Calculated properties

With r²SCAN, we obtain for hexagonal CoS [P6_3mc] a net magnetic moment of 0.00 μB/formula unit.
Calculations on Ba2Ir3Ag [R-3m] with r²SCAN yield a total spin moment of 0.00 μB per formula unit.